Calculated properties

Formula; Space group; Functional; Result
cubic NaTaO3; Pm-3m; r2SCAN; "unit-cell volume 61.40 Å³; number of atoms in the cell 5"
tetragonal CuSiP₂; P4̄m2; PBEsol; "unit-cell volume 69.35 Å³; number of atoms in the cell 4"
Au3In2; P-3m1; LDA; "unit-cell volume 101.0 Å³; number of formula units Z 1"
cubic NaAgO; F4̄3m; PBE; "unit-cell volume (Z = 4) 185.0 Å³; volume per atom 15.42 Å³"
triclinic ordered Cd₀.₅Zn₀.₅SnTe₂; P1̄; PET-OMAD-S (machine-learned potential); "unit-cell volume 220.6 Å³; number of atoms in the cell 8; volume per atom 27.58 Å³"
hexagonal TiReSi; P6̄2m; BEEF-vdW; unit-cell volume (Z = 3) 130.0 Å³
Ba5Sb4; Cmce; r2SCAN+rVV10; "unit-cell volume (Z = 4) 1466 Å³; volume per atom 40.73 Å³"
monoclinic MgZnSb₂O₇; C2; PBEsol; unit-cell volume (Z = 2) 306.4 Å³
triclinic C₁₈H₄F₄N₄Te₄; P1̄; r2SCAN+D4; unit-cell volume (34 atoms) 477.3 Å³
Cs5Bi2; R-3m; r2SCAN; "unit-cell volume (hexagonal axes) 2384 Å³; number of formula units Z 6; volume per atom 56.76 Å³"
tetragonal Sr₂BaCd; P4mm; PBEsol; unit-cell volume (4 atoms) 174.9 Å³
orthorhombic TbCu(SO₄)(OH)₃; Pnma; r2SCAN+U; "unit-cell volume (Z = 4) 550.7 Å³; volume per atom 10.59 Å³"